Calculated properties

According to HSE06, NiMn3S6 [R-3, #148] (remark: doubtful; another spin order may be lower) has a total spin moment of 9.0 μB per formula unit. According to PBEsol, Ni3Ir4Fe2 [C2/m, #12] (remark: not the ground state) has a M_tot of 4.75 μB per formula unit. According to r²SCAN+U, VGaF3 [R3m, #160] has a magnetic moment of 0.00 μB per formula unit. At the r²SCAN+rVV10 level, IrBa2O4 [I4/mmm, #139] (remark: the magnetic order is undecided) shows a magnetic moment of 0.82 μB/formula unit.